LuZrSb [I4/mmm] by DFT (r2SCAN) → first-neighbor distance r(Zr–Zr) 3.00 Å, minimum lutetium–antimony bond distance d_min 3.06 Å